| compound | symmetry | functional | result |
|---|---|---|---|
| In<sub>2</sub>NpCl<sub>3</sub>F<sub>3</sub> | Amm2, orthorhombic | r2SCAN | DOS effective mass m*<sub>DOS</sub> (holes) 0.52 m_0; effective density of states for holes at T = 300 K 9.3e+18 per cm³; ΔE to next VB (same spin) 1.04 eV; energy distance to the opposite-spin VBM 0.13 eV |
| NaY(IO<sub>3</sub>)<sub>4</sub> | Cc, monoclinic | r2SCAN+rVV10 | DOS effective mass m*<sub>DOS</sub> (holes) 10 m_0; effective density of states for holes at T = 300 K 8.4e+20 per cm³; energy spacing of the two uppermost valence bands 0.00 eV |
| Sn2SeS3 | Cm | r2SCAN+rVV10 | DOS effective mass m*<sub>DOS</sub> (holes) 3.3 m_0; effective density of states for holes at T = 300 K 1.5e+20 per cm³; energy spacing of the two uppermost valence bands 0.05 eV |
| Sn4Se3S | Pm | r2SCAN+rVV10 | DOS effective mass m*<sub>DOS</sub> (holes) 0.85 m_0; effective density of states for holes at T = 300 K 2e+19 per cm³; energy spacing of the two uppermost valence bands 0.09 eV |
| BiSb<sub>3</sub>Te<sub>6</sub> | Cm, monoclinic | r2SCAN+rVV10 | DOS effective mass m*<sub>DOS</sub> (holes) 0.14 m_0; effective density of states for holes at T = 300 K 1.3e+18 per cm³; energy spacing of the two uppermost valence bands 0.62 eV |
| IrSbSe4 | C2/m | r2SCAN+rVV10 | DOS effective mass m*<sub>DOS</sub> (holes) 1.3 m_0; effective density of states for holes at T = 300 K 3.8e+19 per cm³; energy spacing of the two uppermost valence bands 0.30 eV |
| yttrium oxide nitrate (YO(NO<sub>3</sub>)) | Pcca, orthorhombic | r2SCAN+rVV10 | DOS effective mass m*<sub>DOS</sub> (holes) 10 m_0; effective density of states for holes at T = 300 K 8.4e+20 per cm³; energy spacing of the two uppermost valence bands 0.00 eV |
| Hg<sub>3</sub>PaSe<sub>2</sub>Br<sub>6</sub> | C2/m, monoclinic | r2SCAN+rVV10 | DOS effective mass m*<sub>DOS</sub> (holes) 6.7 m_0; effective density of states for holes at T = 300 K 4.3e+20 per cm³; ΔE to next VB (same spin) 1.19 eV |
| monoclinic lead orthophosphate | - | r2SCAN+rVV10 | DOS effective mass m*<sub>DOS</sub> (holes) 6.7 m_0; effective density of states for holes at T = 300 K 4.3e+20 per cm³; energy spacing of the two uppermost valence bands 0.01 eV |
| MgSc2I6 | C2/m | r2SCAN+rVV10 | DOS effective mass m*<sub>DOS</sub> (holes) 2.5 m_0; effective density of states for holes at T = 300 K 1e+20 per cm³; ΔE to next VB (same spin) 0.01 eV |
| SnN<sub>2</sub>Se<sub>2</sub> | C2/m, monoclinic | r2SCAN+rVV10 | DOS effective mass m*<sub>DOS</sub> (holes) 5.8 m_0; effective density of states for holes at T = 300 K 3.5e+20 per cm³; energy spacing of the two uppermost valence bands 0.00 eV |
| rubidium chromium fluoride (Rb<sub>6</sub>CrF<sub>12</sub>) | P-1, triclinic | r2SCAN | DOS effective mass m*<sub>DOS</sub> (holes) 23 m_0; effective density of states for holes at T = 300 K 2.8e+21 per cm³ |